Within r²SCAN+rVV10, WP2 (010) (Cmc21) on LuMg (100) (Pm-3m) is found to have a work of separation W_sep of 4.11 J/m², a shortest distance across the interface of 2.46 angstrom and a contact potential difference Φ(WP2) − Φ(LuMg) of 1.76 eV.

Pnma BaCeO3(001) on P3121 Te(10-10) was studied in r²SCAN+rVV10, where its work of separation W_sep equals 0.62 J/m², its shortest distance across the interface equals 2.36 angstrom and its interface dipole Δ equals -1.00 eV.

Within r²SCAN+rVV10, Pd (111) (Fm-3m) on HoRh (100) (Pm-3m), lattice match 4 is found to have a work of separation W_sep of 4.45 J/m², a shortest distance across the interface of 2.57 angstrom and a contact potential difference Φ(Pd) − Φ(HoRh) of 1.68 eV.

Within r²SCAN+rVV10, P63/mmc Hf(0001) on Pm-3m SrTiO3(100) (remark: this method failed a lab check: work of separation) is found to have a work of separation W_sep of 3.11 J/m².

La2O3 (0001) (P-3m1) on Ta3N5 (001) (Cmcm) was studied in r²SCAN+rVV10, where its work of separation W_sep equals 2.15 J/m², its shortest distance across the interface equals 1.90 angstrom and its interface dipole Δ equals -0.0837 eV.

Within r²SCAN+rVV10, Ti2AlN (0001) (P63/mmc) on Mo3Ge (100) (Pm-3n) is found to have a work of separation W_sep of 4.91 J/m², a shortest distance across the interface of 2.62 angstrom and a contact potential difference Φ(Ti2AlN) − Φ(Mo3Ge) of 0.28 eV.

a Mo (110)/Ta2O5 (100) (B-type pentoxide type) stack was studied in r²SCAN+rVV10 (remark: this method failed a lab check: a work of adhesion's change between two substrates), where its work of separation W_sep equals 1.91 J/m², its effective work of adhesion min(W_sep, 2γ_metal) equals 1.91 J/m² and its equilibrium contact angle equals 116 deg.

Within r²SCAN+rVV10, Ta2O5 (100) (C2/c) on ZrSe3 (001) (P21/m) is found to have a work of separation W_sep of 0.36 J/m², a shortest distance across the interface of 3.08 angstrom and an interface dipole Δ of 0.49 eV.

Within r²SCAN+rVV10, SrZnO2 (001) (Pnma) on KDyS2 (0001) (R-3m) is found to have a work of separation W_sep of 0.332 J/m², a shortest distance across the interface of 2.72 angstrom and an interface dipole Δ of 0.641 eV.

RuO2 (110) (P42/mnm) on Ag3AsS4 (010) (Pmn21) was studied in r²SCAN+rVV10 (remark: this method failed a lab check: work of separation), where its work of separation W_sep equals 0.971 J/m².

R32 Ni3Se2(10-11) on P63/mmc Ru(10-10) was studied in r²SCAN+rVV10, where its work of separation W_sep equals 2.91 J/m², its shortest distance across the interface equals 2.33 angstrom and its contact potential difference Φ(Ni3Se2) − Φ(Ru) equals -0.210 eV.

Within r²SCAN+rVV10, Li (110) (Im-3m) on Ta2N (10-10) (P-31m) is found to have a work of separation W_sep of 2.46 J/m², a shortest distance across the interface of 1.99 angstrom and a contact potential difference Φ(Li) − Φ(Ta2N) of -1.03 eV.

RbHoS2 (10-14) (R-3m) on CuInSe2 (110) (I-42d) was studied in r²SCAN+rVV10, where its work of separation W_sep equals 0.569 J/m², its shortest distance across the interface equals 2.29 angstrom and its interface dipole Δ equals -1.51 eV.

Im-3m Ta(100) on I4/mmm Hf3Te2(001) was studied in r²SCAN+rVV10, where its work of separation W_sep equals 1.46 J/m², its shortest distance across the interface equals 2.74 angstrom and its contact potential difference Φ(Ta) − Φ(Hf3Te2) equals -0.116 eV.

Within r²SCAN+rVV10, a RuAl (110)/CaWO4 (001) (scheelite type) stack (remark: this method failed its lab check) is found to have a work of separation W_sep of 0.86 J/m², an effective work of adhesion min(W_sep, 2γ_metal) of 0.86 J/m² and an equilibrium contact angle of 133 deg.

Within r²SCAN+rVV10, CsS (101) (Immm) on CdSe (110) (F-43m), lattice match 2 is found to have a work of separation W_sep of 0.169 J/m², a shortest distance across the interface of 3.62 angstrom and an interface dipole Δ of -1.94 eV.